First-principles data

- AgAuIn2Te2Se2 in C2, #5: r2SCAN+rVV10 unit cell volume 482.9 Å³, number of atoms in the cell 16
- Sc3InGa2N6 in C2: PET-OMat-S+D3(BJ) (machine-learned potential) unit cell volume 263.8 Å³, number of atoms in the cell 24
- InBNP in R3m, #160: PBE+D3 unit cell volume (hexagonal axes, 12 atoms) 166.6 Å³, volume per atom 13.88 Å³
- TaWMo6 in P4/mmm, #123: DFT-r2SCAN unit cell volume 127.4 Å³, number of formula units Z 1
- Sc3Hf2AlRh6 in Immm, #71: MACE-MPA-0 (machine-learned potential) unit cell volume (24 atoms) 395.0 Å³
- ZrAgAu in I4mm, #107: DFT-PBEsol unit cell volume (6 atoms) 109.5 Å³, volume per atom 18.25 Å³
- hematite (Fe2O3): r2SCAN+rVV10 unit cell volume (hexagonal axes, 30 atoms) 296.7 Å³
- B2 CoGa: PET-OMat-S (machine-learned potential) unit cell volume (2 atoms) 23.96 Å³
- IrPdHf2 in Fm-3m: r2SCAN+rVV10 unit cell volume (Z = 4) 279.9 Å³
- MgYNiCu in F-43m, #216: DFT-r2SCAN unit cell volume (Z = 4) 278.1 Å³
- Sc3RuCoAl3Ga in P-6: PET-OMat-S (machine-learned potential) unit cell volume 151.8 Å³, number of formula units Z 1
- Cu3AgZn2Si2Te8 in C2, #5: PET-OMAD-S (machine-learned potential) unit cell volume 861.0 Å³, number of atoms in the cell 32, volume per atom 26.91 Å³